In2ZrF11 in No. 72 | r2SCAN meta-GGA | volume magnetization μ0M: 0.059 T
LaNiSb in No. 194 | r2SCAN meta-GGA | absorptive part ε2 of the interband dielectric function averaged from 800 to 2500 nm: 20
In2Al2AsSb3 in P-4m2 | DFT-LDA | lowest zone-centre optic mode frequency (negative when imaginary): 44.53 cm-1
NiGaF5 in No. 122 | r2SCAN+U | volumetric mass density: 4.80 g/cm^3 | energy relative to competing phases: 36 meV/atom
tribarium diarsenate in No. 166 | r2SCAN meta-GGA | square root of the per-axis mean-square displacement (MSD) of Ba at 298 K: 0.098 Å | square root of the per-axis mean-square displacement (MSD) of As at 298 K: 0.077 Å | square root of the per-axis mean-square displacement (MSD) of O at 298 K: 0.118 Å
C10H11N3O4 in No. 2 | r2SCAN+rVV10 | energy above the convex hull: 210 meV/atom | cohesive energy of the solid: 4.93 eV/atom | volumetric mass density: 1.61 g/cm^3
zinc-blende magnesium monosulfide | r2SCAN meta-GGA | ΔEf: -1.65 eV/atom [lab value: MgS (Fm-3m): formation enthalpy = -346 kJ/mol (298.15 K)]
cubic titanium trialuminide, Mg at infinite dilution | r2SCAN meta-GGA (remark: it replaces Ti) | enthalpy of dissolution per solute atom at saturation: 0.29 eV | ΔV on adding the solute: 5.5 Å³ per solute atom
Hf11Ga10 in No. 139 | r2SCAN meta-GGA | optical dielectric constant (real part, 633 nm): 2.7 | imaginary part of the dielectric function at 633 nm: 23
FeBON in No. 129 | HSE06 hybrid DFT | theoretical direct gap Eg^dir: 1.28 eV
Tl3CeU2Te6 in No. 12 | r2SCAN+rVV10 | per-atom electron population of the occupied Tl(6s) states: 1.9 | normalized first moment of the occupied Tl 6s projected density of states about the VBM: -5.43 eV | per-atom electron population of the occupied Tl(6p) states: 1.0 | per-atom electron population of the occupied Ce(5d) states: 1.8 | per-atom electron population of the occupied Ce(4f) states: 1.2 | normalized first moment of the occupied Ce 4f projected density of states about the VBM: -0.47 eV
Ba2Ag5BiS6 in No. 12 | r2SCAN shifted to the HSE06 gap | theoretical offset of the absorption onset above the band gap: 0.39 eV | threshold energy for direct absorption of 10 per micrometer: 2.86 eV | direct absorption coefficient at 589 nm: 0.00 per μm | η_max of an ideal 0.5 μm thick solar cell (direct transitions only): 12.7 %
C2SiGe3 in Cm | DFT (PBEsol) | ΔEf: 0.41 eV/atom
BeCdSe2 in No. 8, at p = 1 GPa | r2SCAN meta-GGA | atomic volume: 22.0 A^3/atom
C6H12MgO14P2 in P-1 | r2SCAN+rVV10 shifted to the HSE06 gap | refractive index at 589 nm at 42° to the c axis: 1.52 | refractive index at 589 nm in a direction 45° from the a axis: 1.64 | refractive index at 589 nm for light polarized at 23° to b: 1.76
LaAg4In in F-43m | r2SCAN meta-GGA | EFG Vzz (La): 0.00 ×10²¹ V/m² | EFG Vzz (Ag): -9.26 ×10²¹ V/m² | asymmetry parameter η of the Ag EFG tensor: 0.00 | EFG Vzz (In): 0.00 ×10²¹ V/m²